First-principles data

Calculations on Nd2InTe (Fm-3m) with DFT (r2SCAN) (remark: 4f moments left out; the magnetic order is undecided) yield a highest magnetic moment on any atom of 0.10 Bohr magnetons, a magnetic polarization J of 0.01 T, an abs((N_↑ − N_↓)/(N_↑ + N_↓)) at EF of 5 % and a ferromagnetic stabilization energy relative to the lowest competing magnetic order of 2 meV per magnetic atom.
With DFT (r2SCAN), we obtain for ordered W0.5Mo0.5Fe (R3m) a highest magnetic moment on any atom of 2.68 Bohr magnetons, a magnetic polarization J of 0.39 T, an abs((N_↑ − N_↓)/(N_↑ + N_↓)) at EF of 6 % and a ferromagnetic stabilization energy relative to the lowest competing magnetic order of -33 meV per magnetic atom.
Calculations on Fe3Rh4Si (I4/mmm) with DFT (r2SCAN) yield a highest magnetic moment on any atom of 3.38 Bohr magnetons, a magnetic polarization J of 1.39 T, an abs((N_↑ − N_↓)/(N_↑ + N_↓)) at EF of 51 % and a ferromagnetic stabilization energy relative to the lowest competing magnetic order of 13 meV per magnetic atom.
With r2SCAN+U, we obtain for CuFeO3 (C2/m) a highest magnetic moment on any atom of 3.83 Bohr magnetons, a magnetic polarization J of 0.00 T and a ferromagnetic stabilization energy relative to the lowest competing magnetic order of -179 meV per magnetic atom.